First-principles data

## alpha-manganese monotelluride (space group P63/mmc)
r2SCAN+rVV10 results
unit-cell volume (4 atoms): 96.16 Å³
volume per atom: 24.04 Å³

## Li2Ag2SeTe (space group P-6m2)
GGA-PBEsol results
unit-cell volume: 120.9 Å³
number of formula units Z: 1

## Hf1 O8 Sn3 (space group Pmmm)
r2SCAN+D3(BJ) results
unit-cell volume (12 atoms): 145.8 Å³

## Al4 Cu2 Rh1 (space group R-3m)
HSE06 results
unit-cell volume (hexagonal axes): 302.5 Å³
number of formula units Z: 3
volume per atom: 14.40 Å³

## Al2 Br1 I2 P1 (space group I-4)
PBE0 results
unit-cell volume (96 atoms): 3017 Å³
volume per atom: 31.43 Å³

## rock salt manganese monosulfide
SevenNet-l3i5 (machine-learned potential) results
remark: not the ground state
unit-cell volume (Z = 4): 134.2 Å³
volume per atom: 16.78 Å³

## NiIrSi (space group Pnma)
LDA results
unit-cell volume: 142.0 Å³
number of formula units Z: 4

## Br6 Li1 Mn2 Na1 (space group R3)
r2SCAN+U+rVV10 results
unit-cell volume (hexagonal axes): 762.3 Å³
number of formula units Z: 3
volume per atom: 25.41 Å³

## silver aluminum diselenide (space group P42/m)
r2SCAN+rVV10 results
unit-cell volume: 225.6 Å³
number of formula units Z: 2
volume per atom: 28.20 Å³

## Cu1 Mo1 (space group P4/mmm)
PET-MAD-S 1.6 (machine-learned potential) results
unit-cell volume: 27.43 Å³
number of atoms in the cell: 2
volume per atom: 13.71 Å³

## B2 YMg (space group Pm-3m)
r²SCAN results
unit-cell volume: 55.52 Å³
number of atoms in the cell: 2

## Fe1 In1 La3 (space group Pm-3m)
PBEsol+U results
unit-cell volume (Z = 1): 138.9 Å³

## Fe2 Nb1 V1 (space group P4/mmm)
GGA-PBEsol results
unit-cell volume (Z = 1): 49.86 Å³

## Ni7 Rh1 Si16 (space group Fm-3m)
r²SCAN results
unit-cell volume (96 atoms): 1271 Å³

## GaCrMo2O8 (space group Immm)
r²SCAN results
unit-cell volume: 249.8 Å³
number of formula units Z: 2

## C2 Pt1 Rb2 (space group P-3m1)
GGA-PBE results
unit-cell volume (5 atoms): 136.1 Å³

## As2 O1 Sr4 (space group I4/mmm)
PBE+D3(BJ) results
unit-cell volume: 376.8 Å³
number of atoms in the cell: 14

## Cs1 K1 O3 Pb1 (space group P21/m)
SevenNet-0 (machine-learned potential) results
unit-cell volume: 262.5 Å³
number of atoms in the cell: 12

## In1 S1 Y2 (space group R-3m)
r2SCAN+rVV10 results
unit-cell volume (hexagonal axes): 297.1 Å³
number of formula units Z: 3

## full-Heusler Ru2VGe
LAK results
unit-cell volume (Z = 4): 221.6 Å³
volume per atom: 13.85 Å³

## Ge2 Na3 Pa1 S6 (space group C2/m)
r²SCAN results
unit-cell volume: 528.5 Å³
number of atoms in the cell: 24

## Fe1 Pt1 (space group Pm-3m)
PET-OMat-S (machine-learned potential) results
remark: not the ground state
unit-cell volume (Z = 1): 28.39 Å³
volume per atom: 14.20 Å³

## Co1 Cu7 Pt4 (space group P2/m)
r²SCAN results
unit-cell volume: 155.0 Å³
number of atoms in the cell: 12

## Ag2 Pb1 S2 Se2 Si1 (space group C2)
HSE06 results
unit-cell volume: 391.6 Å³
number of formula units Z: 2